| crystal | symmetry | method | result |
|---|---|---|---|
| SmK2P2S7 | C2, #5 | r²SCAN+rVV10 | average vibrational frequency of the potassium atoms 98 cm-1; average vibrational frequency of the samarium atoms 106 cm-1; average vibrational frequency of the phosphorus atoms 418 cm-1; average vibrational frequency of the sulfur atoms 237 cm-1 |
| CaZn5 | P6/mmm | r²SCAN | average vibrational frequency of the calcium atoms 166 cm-1; average vibrational frequency of the zinc atoms 133 cm-1 |
| ScGdBr6 | C2, #5 | r²SCAN+rVV10 | average vibrational frequency of the gadolinium atoms 104 cm-1; average vibrational frequency of the scandium atoms 213 cm-1; average vibrational frequency of the bromine atoms 106 cm-1 |
| WMo3Te4S4 | P-6m2 | r²SCAN+rVV10 | average vibrational frequency of the tungsten atoms 155 cm-1; average vibrational frequency of the molybdenum atoms 215 cm-1; average vibrational frequency of the tellurium atoms 145 cm-1; average vibrational frequency of the sulfur atoms 303 cm-1 |
| NbAu3Te4 | P-43m, #215 | r²SCAN+rVV10 | average vibrational frequency of the gold atoms 74 cm-1; average vibrational frequency of the niobium atoms 188 cm-1; average vibrational frequency of the tellurium atoms 124 cm-1 |
| InCuSeS | R3m, #160 | r²SCAN | average phonon wavenumber 156 cm-1; equivalent Debye temperature for the first phonon frequency moment 299 K; largest gap in the phonon spectrum 31 cm-1; zero-point vibrational energy (ZPVE) 29.0 meV atom⁻¹; constant-volume specific heat capacity at 298 K 0.325 J/g·K |
| La2Te2S | Cmc21 | r²SCAN+rVV10 | average vibrational frequency of the lanthanum atoms 102 cm-1; average vibrational frequency of the tellurium atoms 92 cm-1; average vibrational frequency of the sulfur atoms 228 cm-1 |
| BiMnIn2S6 | P-1 | r²SCAN | average phonon wavenumber 181 cm-1; equivalent Debye temperature for the first phonon frequency moment 347 K; largest gap in the phonon spectrum 10 cm-1; zero-point vibrational energy (ZPVE) 33.6 meV atom⁻¹; constant-volume specific heat capacity at 298 K 0.336 J/g·K |
| TlP5 | Pmc2_1, #26 | r²SCAN | average vibrational frequency of the thallium atoms 38 cm-1; average vibrational frequency of the phosphorus atoms 287 cm-1 |
| C4H4O4 | Pc | r²SCAN+rVV10 | average vibrational frequency of the carbon atoms 896 cm-1; average vibrational frequency of the hydrogen atoms 1656 cm-1; average vibrational frequency of the oxygen atoms 510 cm-1 |
| B3N3H3Br3 | Pnma, #62 | r²SCAN+rVV10 | average vibrational frequency of the boron atoms 806 cm-1; average vibrational frequency of the nitrogen atoms 698 cm-1; average vibrational frequency of the hydrogen atoms 1736 cm-1; average vibrational frequency of the bromine atoms 110 cm-1 |